Simulation summary

With r²SCAN+rVV10, we obtain for Cs3Nb2Br9 (P6_3/mmc) a valence-band hole effective mass within the ab plane of 2.6 m_0.

With r²SCAN+rVV10, we obtain for Ba4AsPBr2 (P2/m) a hole eff. mass (b direction) of 1.6 m_0, a m* of holes at 6° from the normal to (100) of 4.5 m_0 and a mh* (6° from c) of 9.6 m_0.

Calculations on Ca4CdO5 (I4/m) with DFT (r2SCAN) yield a valence-band hole effective mass within the ab plane of 18 m_0 and a c-axis hole mass mh,c of 0.72 m_0.

Calculations on K2TeSe2 (Cmc2_1) with r²SCAN+rVV10 yield a c-axis hole mass mh,c of 0.53 m_0, a mh* along a of 0.57 m_0 and a hole eff. mass (b direction) of 1.6 m_0.

Calculations on Cs3(B12H12)Cl (R-3m) with DFT (r2SCAN) yield a valence-band hole effective mass within the ab plane of 3.5 m_0 and a c-axis hole mass mh,c of 4.1 m_0.

With DFT (r2SCAN), we obtain for Ca2AlTaO6 (C2/m) a hole eff. mass (b direction) of 1.2 m_0, a c-axis hole mass mh,c of 1.3 m_0 and a mh* (⊥ bc plane) of 20 m_0.

With DFT (r2SCAN), we obtain for Y2GeO4(CO3) (P-1) an effective hole mass 14° away from the [111] direction of 4.3 m_0, an effective hole mass 11° away from the [1−10] direction of 13 m_0 and a mh* (11° from c) of 37 m_0.

With r²SCAN+rVV10, we obtain for CsAg5Te3 (P42/mnm) a valence-band hole effective mass within the ab plane of 4.5 m_0 and a c-axis hole mass mh,c of 0.18 m_0.

With r²SCAN+rVV10, we obtain for Rb3Pm2AcSe6 (C2/m) a mh* along a of 0.69 m_0, a hole eff. mass (b direction) of 0.71 m_0 and a hole effective mass perpendicular to the ab plane of 3.2 m_0.

Calculations on SrCa2TeO6 (P21/c) with DFT (r2SCAN) yield a hole effective mass perpendicular to the ab plane of 2.5 m_0, a hole eff. mass (b direction) of 5.9 m_0 and a mh* along a of 6.3 m_0.

Calculations on Mo2OCl8 (C2/m) with r²SCAN+U+rVV10 yield a mh at 4° to the (001) plane normal of 2.1 m_0, a hole eff. mass (b direction) of 2.7 m_0 and an effective hole mass along a direction 4° from the a axis of 5.5 m_0.

Calculations on MgTi2O5 (Cmcm) with DFT (r2SCAN) yield a c-axis hole mass mh,c of 0.84 m_0, a hole eff. mass (b direction) of 9.1 m_0 and a mh* along a of 10 m_0.

Calculations on Cs2NpBr4F2 (C2/m) with r²SCAN+rVV10 yield a hole eff. mass (b direction) of 11 m_0, a mh at 4° to the (001) plane normal of 15 m_0 and an effective hole mass along a direction 4° from the a axis of 31 m_0.

Calculations on HgCdTe2 (Cm) with r²SCAN+rVV10 yield a hole eff. mass (b direction) of 0.67 m_0, a mh* (2° from c) of 0.70 m_0 and a m* of holes at 2° from the normal to (100) of 1.0 m_0.

Calculations on Np2Zr2O5Se2 (I4/mmm) with DFT (r2SCAN) yield a valence-band hole effective mass within the ab plane of 2.9 m_0.

With r²SCAN+U+rVV10, we obtain for VOI (Pmmn) a hole eff. mass (b direction) of 0.38 m_0 and a mh* along a of 0.97 m_0.